Computed values

ordered zinc-blende Si$_{0.5}$Ge$_{0.5}$, interstitial P (P$_{\mathrm{i}}$) diffusion, +1 charge state by RPA+ on HSE06's orbitals => E$_{mig}$ for diffusion in three dimensions 0.46 eV
Ca3SbBO3 (P63/mmc), Ca vacancy, site 4f at 1/3 2/3 0.61 by r2SCAN with HSE06 band edges (remark: further charges may be stable) => E$_{ZPL}$ (electron capture, initial charge -1) 1.77 eV, relaxation energy E$_{rel}$ (electron capture, initial charge -1) 0.51 eV, average vibrational quantum for electron capture by a centre of charge -1 52 meV, lower-bound Huang-Rhys factor for capture of an electron by the defect with charge -1 9.8, classical barrier for electron capture by multiphonon emission at a center of charge -1 0.79 eV, peak emission energy E$_{em}$ for electron capture at charge -1 (if radiative) 1.27 eV